First-principles data

Li2MgSi (P-43m), point defect Al_Si, in the growth that favours it most | r²SCAN with HSE06 band edges | defect formation energy of the 0 charge state for EF at the valence band edge 0.75 eV | defect formation energy of the -1 charge state for EF at the valence band edge 0.75 eV